{"compound": "Hf2TaAl", "space_group": "P4/mmm", "method": "r2SCAN", "wavelength of the reflectance dip [nm]": 610, "reflectance at the dip [%]": 46}
{"compound": "ScZrPd2", "space_group": "Fm-3m", "method": "r2SCAN", "wavelength of the reflectance dip [nm]": 420, "reflectance at the dip [%]": 23}